BeK2Rb2As2 in R-3m, No. 166 / DFT (r2SCAN) / volume of the unit cell (hexagonal axes, 21 atoms) 768.9 Å³
CdCo in P-6m2, No. 187 / MACE-MPA-0 (machine-learned potential) / conventional cell volume (2 atoms) 31.52 Å³ / volume per atom 15.76 Å³
AlNi2Mg in P4/mmm, No. 123 / DFT-LDA / unit cell volume (Z = 1) 49.20 Å³ / volume per atom 12.30 Å³
monoclinic samarium(III) oxide / revPBE+D3 / unit cell volume (Z = 6) 449.4 Å³
Mg2KRb3F9 in P-3m1, No. 164 / DFT (r2SCAN) / unit cell volume (Z = 1) 239.1 Å³
monoclinic lithium manganese dioxide / r²SCAN+U+rVV10 / volume of the unit cell (8 atoms) 72.88 Å³
Zr3Si3N8 in R-3m, No. 166 / DFT (PBEsol) / unit cell volume (hexagonal axes, 42 atoms) 455.2 Å³ / volume per atom 10.84 Å³
Bi3Zn6As in R-3m, No. 166 / DFT (r2SCAN) / unit cell volume (hexagonal axes) 757.2 Å³ / number of formula units Z 3
BeInAlTe4 in I-4 / r²SCAN+rVV10 / cell volume V 422.9 Å³ / number of atoms in the cell 14
PtPdY3La2 in P-1, No. 2 / PET-OMat-S (machine-learned potential) / cell volume V (14 atoms) 398.7 Å³
IrCaSr2Se6 in P2_1/c, No. 14 / DFT (PBEsol) / unit cell volume 515.9 Å³ / number of formula units Z 2 / volume per atom 25.80 Å³
Al5GaP5As in Cm, No. 8 / r²SCAN+SOC / unit-cell volume (24 atoms) 501.3 Å³
Ta2LiRbO6 in Pmm2, No. 25 / hybrid DFT (HSE06) / volume of the unit cell 128.0 Å³ / number of formula units Z 1
AlGdCs2O4 in I-4, No. 82 / DFT (r2SCAN) / conventional cell volume 327.5 Å³ / number of formula units Z 2
Cs2SiCl5Br in I4mm, No. 107 / mBEEF / cell volume V 586.2 Å³ / number of atoms in the cell 18
InSc2N3 in P-3m1, No. 164 / PW91 / unit cell volume (6 atoms) 72.51 Å³
MgTiB2O6 in R-3, No. 148 / DFT (r2SCAN) / unit cell volume (hexagonal axes) 272.1 Å³ / number of atoms in the cell 30 / volume per atom 9.070 Å³
Ca2Pd2Ga in Fdd2 / DFT (r2SCAN) / unit cell volume (40 atoms) 865.7 Å³
Sn8PdAgLa4 in Cm, No. 8 / MACE-MPA-0 (machine-learned potential) / cell volume V 778.2 Å³ / number of atoms in the cell 28
neodymium orthotantalate (NdTaO4) in P2_1/c, No. 14 / hybrid DFT (HSE06) / volume of the unit cell (Z = 4) 317.3 Å³
ThSi2-type barium digermanide / DFT (PBEsol) / cell volume 327.9 Å³ / number of formula units Z 4 / volume per atom 27.33 Å³
Be4CoFe in F-43m, No. 216 / DFT (r2SCAN) / volume of the unit cell (Z = 4) 205.9 Å³
NiZr2Si2 in P4/mbm, No. 127 / rSCAN / volume of the conventional unit cell (10 atoms) 160.5 Å³ / volume per atom 16.05 Å³
Mo4O11 in Pc / r²SCAN+U / conventional cell volume (Z = 8) 1847 Å³ / volume per atom 15.39 Å³